We ran DFT (LDA) on tetragonal CuRh (P4/mmm) (remark: doubtful: it includes the strain energy of another functional's geometry) and found that its energy of mixing from Rh and Cu in the Fm-3m structure is 170.9 meV/atom.
We ran DFT-PBEsol on orthorhombic ordered Ba0.5Sr0.5Pd2As2 (Cmmm) and found that its mean distance from Ba to its 16 nearest neighbours is 3.392 Å.
We ran DFT-HSE06 on cubic perovskite KPbCl3 and found that its computed least direct gap is 2.66 eV and its computed band gap with spin-orbit coupling is 1.34 eV.
We ran r²SCAN+rVV10 on monoclinic RbCuTiTe3 (P21/m) and found that its magnetic moment is 0.0 μB/atom.